{"compound": "zinc orthoarsenate (Zn3(AsO4)2)", "space_group": "P2_1/c, No. 14", "method": "hybrid DFT (HSE06)", "theoretical smallest valence-to-conduction band separation at the same k-point [eV]": 4.54, "theoretical band gap with SOC [eV]": 4.38}
{"compound": "Bi2CdS4", "space_group": "C2/m", "method": "r2SCAN+rVV10 shifted to the HSE06 gap", "theoretical optical absorption onset relative to Eg [eV]": 0.33, "lowest photon energy with direct absorption coefficient α_dir ≥ 10 μm⁻¹ [eV]": 2.62, "direct absorption coefficient at 589 nm [per μm]": 0.00, "ideal solar cell efficiency for a 0.5 μm thick absorber with direct absorption only [%]": 14.9}
{"compound": "Li2TlMnBr6", "space_group": "R-3, No. 148", "method": "r2SCAN+U+rVV10", "largest spin magnetic moment in an atom-centered sphere [μB]": 4.49}
{"compound": "CaY4ReIr2AlH24", "space_group": "R3m, No. 160", "method": "DFT (r2SCAN)", "E_f [eV/atom]": -0.5}
{"compound": "CdLa3O", "space_group": "Pm-3m", "system": "+2% uniaxial strain along [110], other dimensions held", "method": "HSE12s", "remark": "doubtful", "DOS near EF (about ±0.2 eV) [states/eV per atom]": 0.578}
{"compound": "Y3O2F5", "space_group": "Pnma, No. 62", "method": "DFT (r2SCAN)", "cV(298 K) [J g⁻¹ K⁻¹]": 0.531}
{"compound": "EuAl4S7", "space_group": "Pmn2_1, No. 31", "method": "DFT (r2SCAN)", "E_f [eV/atom]": -1.4}
{"compound": "Y2CoF8", "space_group": "C2/m, No. 12", "method": "r2SCAN+U", "mean local plus induced spin moment per Co atom [μB]": 3}
{"compound": "lanthanum(III) molybdate (La2Mo3O12)", "space_group": "C2/c, No. 15", "system": "for T = 600 K", "method": "DFT (r2SCAN)", "phonon frequency below which 50% of the heat is carried [cm^-1]": 44, "phonon frequency below which 90% of the heat is carried [cm^-1]": 335}
{"compound": "1T-zirconium(IV) telluride", "space_group": "P-3m1, No. 164", "method": "r2SCAN with spin–orbit coupling", "remark": "The undoped crystal's own electrons and holes change the coefficient by 10 μV/K or more up to 10²⁰ per cm³ at 300 K, up to 10²¹ at 600 K and up to 10²¹ at 900 K, and the second set's often at heavier doping and lower temperature too. Those values, of which some even have their sign reversed, hang on the overlap, and on giving electrons and holes the same relaxation time. r2SCAN can close a real gap. HSE06 gives these bands no gap", "Seebeck coefficient at zero doping and 300 K with 1/τ(E) ∝ DOS(E) [μV K⁻¹]": 11, "Seebeck coefficient at zero doping and 600 K with 1/τ(E) ∝ DOS(E) [μV K⁻¹]": 23, "Seebeck coefficient at zero doping and 900 K with 1/τ(E) ∝ DOS(E) [μV K⁻¹]": 29}
{"compound": "La3AuN3", "space_group": "P4/mmm", "method": "DFT-PBEsol", "frequency of the lowest Γ-point optical mode (negative values denote imaginary frequencies) [cm^-1]": 81.54, "phonon contribution to the basal-plane electrical resistivity at 300 K [uOhm cm]": 19.66, "e-ph resistivity at 300 K (I ∥ c) [uOhm cm]": 48.76, "electron-phonon coupling parameter": 0.211, "conduction-electron mean free path at 300 K [nm]": 11.22}
{"compound": "PtGeSe", "space_group": "Pca2_1, No. 29", "system": "selenium vacancy", "method": "r2SCAN with HSE06 band edges", "300 K emission peak width (FWHM) for capture of a VBM hole by the 0 charge state [eV]": 0.20}
{"compound": "Ta2VS6", "space_group": "C2/m, No. 12", "method": "r2SCAN+rVV10", "volume scaling exponent of the magnetic moment": 0.67, "bulk modulus (K) [GPa]": 31.1}
{"compound": "Zr0.73Si0.27 metallic glass", "method": "DFT (r2SCAN)", "remark": "a learned potential made the glass; this method failed its lab check", "κ_tot at 100 K [W m⁻¹ K⁻¹]": 1.80, "κ_tot at 150 K [W m⁻¹ K⁻¹]": 2.54, "κ_tot at 200 K [W m⁻¹ K⁻¹]": 3.24, "κ_tot at 250 K [W m⁻¹ K⁻¹]": 3.93, "κ_tot at 400 K [W m⁻¹ K⁻¹]": 5.98, "κ_tot at 500 K [W m⁻¹ K⁻¹]": 7.35}
{"compound": "LaRuIn4", "space_group": "Cmcm, No. 63", "method": "DFT (r2SCAN)", "Fermi-level density of states [per eV per atom]": 0.47}
{"compound": "Mg2SeBr2", "space_group": "R-3m, No. 166", "method": "r2SCAN+rVV10", "298 K rms displacement ⟨u_c²⟩^(1/2) of magnesium atoms [Å]": 0.128, "√⟨u_⊥c²⟩ of Mg at 298 K [Å]": 0.110, "298 K rms displacement ⟨u_c²⟩^(1/2) of selenium atoms [Å]": 0.108, "√⟨u_⊥c²⟩ of Se at 298 K [Å]": 0.093, "298 K rms displacement ⟨u_c²⟩^(1/2) of bromine atoms [Å]": 0.114, "√⟨u_⊥c²⟩ of Br at 298 K [Å]": 0.112}